First-principles data

SiTeS in P2₁/c by r2SCAN+rVV10 => constant-volume heat capacity at 50 K 24.0 J/(mol K), constant-volume heat capacity at 100 K 39.6 J/(mol K), constant-volume heat capacity at 200 K 57.0 J/(mol K), constant-volume heat capacity at 298 K 64.8 J/(mol K), constant-volume heat capacity at 600 K 72.0 J/(mol K), constant-volume heat capacity at 1000 K 73.8 J/(mol K)